| Compound | Space group | Theory | Remark | Result |
|---|---|---|---|---|
| NpN | Fm-3m | r²SCAN | - | unit cell volume (Z = 4) 122.4 Å³; volume per atom 15.30 Å³ |
| magnesium sulphide | P6_3mc, hexagonal | PBE | - | unit cell volume (Z = 6) 277.4 Å³ |
| InGaScAlO6 | R3 | MACE-MPA-0 (machine-learned potential) | - | unit cell volume (hexagonal axes) 327.2 Å³; number of atoms in the cell 30 |
| Y2BiF11 | Ibam, orthorhombic | r²SCAN | - | unit cell volume 866.9 Å³; number of formula units Z 4 |
| RbBrF2 | P63/mmc | SevenNet-0 (machine-learned potential) | - | unit cell volume (Z = 2) 224.5 Å³; volume per atom 28.07 Å³ |
| Zn7Al | P-6m2, hexagonal | r2SCAN+rVV10 | - | unit cell volume (Z = 1) 116.3 Å³ |
| TaVO5 | Cmcm | r²SCAN | - | unit cell volume (28 atoms) 466.8 Å³ |
| Sr3ZnMg3Si2 | P-62m | MACE-MPA-0 (machine-learned potential) | - | unit cell volume 233.8 Å³; number of atoms in the cell 9 |
| SrPb5Si2Cl4 | C2/m | PBEsol | doubtful: it relaxed to a cell whose proportions differ from the given one's by over 8% | unit cell volume (Z = 2) 708.8 Å³ |
| IrNiSi4 | R-3m, rhombohedral | PET-OMat-S (machine-learned potential) | - | unit cell volume (hexagonal axes) 261.4 Å³; number of atoms in the cell 18; volume per atom 14.52 Å³ |
| Tl2GeCl4F2 | C2/m, monoclinic | r2SCAN+rVV10 | - | unit cell volume (18 atoms) 400.0 Å³; volume per atom 22.22 Å³ |
| Ca2NiIr2 | Immm | r²SCAN | - | unit cell volume (10 atoms) 196.9 Å³; volume per atom 19.69 Å³ |
| CoNi3Pt8 | Pm-3m, cubic | PBEsol | - | unit cell volume (Z = 1) 184.4 Å³ |
| Li4Sr3Si2N6 | Cm, monoclinic | r²SCAN | - | unit cell volume (Z = 2) 393.9 Å³ |
| LaGaAl3 | I4mm, tetragonal | PBEsol | - | unit cell volume 202.5 Å³; number of formula units Z 2 |
| InAl2As3 | P3m1, trigonal | PBEsol | - | unit cell volume (6 atoms) 147.6 Å³ |
| ZnInAsTe | Pmn21 | r2SCAN+rVV10 | - | unit cell volume 225.0 Å³; number of formula units Z 2 |
| CaCu2O2 | I4_1/amd, tetragonal | PBEsol | - | unit cell volume 257.4 Å³; number of atoms in the cell 20 |
| LuAlH6 | R-3m | PET-OMat-S (machine-learned potential) | - | unit cell volume (hexagonal axes, 24 atoms) 192.2 Å³ |
| calcium molybdate | I4_1/amd, tetragonal | HSE06 | - | unit cell volume 359.8 Å³; number of formula units Z 4 |
| LaIrC | P2_13, cubic | r²SCAN | - | unit cell volume 202.7 Å³; number of atoms in the cell 12 |
| Mg2AsI | R3m | PBE+D3(BJ) | - | unit cell volume (hexagonal axes, 12 atoms) 367.7 Å³ |
| In2ON | P4/mmm, tetragonal | r²SCAN | - | unit cell volume (Z = 1) 54.92 Å³ |
| Cu2GaBSe4 | I-4 | HSE06 | - | unit cell volume (16 atoms) 312.3 Å³ |
| NbTiReWS8 | Pmm2, orthorhombic | PBE+D3(BJ) | - | unit cell volume (12 atoms) 211.0 Å³ |
| TiNbMo4 | F-43m, cubic | HSE06 | - | unit cell volume (Z = 4) 401.0 Å³ |
| LaIn4AgS8 | R3m, rhombohedral | PBEsol | - | unit cell volume (hexagonal axes) 1000 Å³; number of formula units Z 3 |
| K2BaBi3MnFe5O15 | P-1, triclinic | r²SCAN | - | unit cell volume (54 atoms) 815.9 Å³ |
| 4H-Ge | P63/mmc | PBEsol | - | unit cell volume (8 atoms) 183.8 Å³ |
| KTl2ScCl6 | R-3, rhombohedral | r2SCAN+rVV10 | - | unit cell volume (hexagonal axes, Z = 3) 878.4 Å³; volume per atom 29.28 Å³ |
| CrSn3(PO4)6 | R3, rhombohedral | r²SCAN | - | unit cell volume (hexagonal axes, 102 atoms) 1360 Å³ |
| Sc2NiZn3 | R-3m, rhombohedral | r²SCAN | - | unit cell volume (hexagonal axes) 281.8 Å³; number of formula units Z 3 |